Computed values

Cd<sub>2</sub>SrRb<sub>2</sub>O<sub>4</sub> in #12 by r²SCAN → unit cell volume (Z = 2) 358.7 Å³